POF3 (P-3m1) | r²SCAN+rVV10 | unit cell volume (Z = 2): 139.3 Å³ | volume per atom: 13.93 Å³
MgIn2ZrN4 (I-42m) | r²SCAN+D3(BJ)-ATM | unit cell volume: 236.4 Å³ | number of atoms in the cell: 16
YInN2 (I41/amd) | MACE-MPA-0+D3(BJ) (machine-learned potential) | unit cell volume: 217.7 Å³ | number of formula units Z: 4
BaPdSiGe2 (I4mm) | GGA-PBEsol | cell volume (Z = 2): 204.4 Å³ | volume per atom: 20.44 Å³
RbAu2Br3 (Imm2) | r²SCAN+rVV10 | conventional cell volume: 388.2 Å³ | number of formula units Z: 2
CaNiGa2 (Cmcm) | MACE-MPA-0 (machine-learned potential) | unit cell volume: 290.0 Å³ | number of formula units Z: 4
Mn3Nb2V (#194) | r2SCAN meta-GGA | volume of the conventional unit cell: 174.7 Å³ | number of formula units Z: 2
V2W3C2N3 (P-6m2) | OFR2 | unit-cell volume (10 atoms): 97.21 Å³
NbNiGe (P4/nmm) | GGA-PBEsol | conventional cell volume (Z = 2): 84.21 Å³ | volume per atom: 14.03 Å³
Bi4Ti (#15) | GGA-PBEsol (remark: doubtful: it relaxed to a cell whose proportions differ from the given one's by over 8%) | unit-cell volume: 556.9 Å³ | number of atoms in the cell: 20
CaPb3F8 (Pm-3m) | optPBE-vdW | cell volume (12 atoms): 203.1 Å³
CaCdSr (#129) | r2SCAN meta-GGA | cell volume V: 225.7 Å³ | number of atoms in the cell: 6
AlGa3N3Sb (#25) | GGA-PBEsol | unit-cell volume (Z = 1): 122.2 Å³
Nb4S16TaW2Zr (#38) | GFN1-xTB (tight binding) | unit cell volume: 826.0 Å³ | number of formula units Z: 2
Cs2SrCaCl6 (Fm-3m) | PET-MAD-S 1.6+D3(BJ) (machine-learned potential) | cell volume V: 1331 Å³ | number of formula units Z: 4
S6Sn2V (#12) | HSE06+D3(BJ) | unit cell volume (Z = 2): 366.9 Å³